Simulation summary

Calculations on CuCaSrO2Br2 in I4mm with r2SCAN+rVV10 shifted to the HSE06 gap yield a photon energy at which the direct absorption coefficient reaches 1 μm⁻¹ of 3.43 eV, a calculated absorption onset energy minus bandgap of 0.57 eV, a photon energy at which the direct absorption coefficient reaches 10 μm⁻¹ of 3.54 eV, a direct absorption coefficient at 589 nm of 0.00 per μm and an ideal solar conversion efficiency of a 0.5 micron thick PV cell without phonon-assisted absorption of 1.3 %. With r2SCAN+rVV10 shifted to the HSE06 gap, we obtain for Rb2Na2TeSe in P4mm a photon energy at which the direct absorption coefficient reaches 1 μm⁻¹ of 2.86 eV, a calculated absorption onset energy minus bandgap of 0.08 eV, a photon energy at which the direct absorption coefficient reaches 10 μm⁻¹ of 3.94 eV, a direct absorption coefficient at 589 nm of 0.00 per μm and an ideal solar conversion efficiency of a 0.5 micron thick PV cell without phonon-assisted absorption of 5.9 %.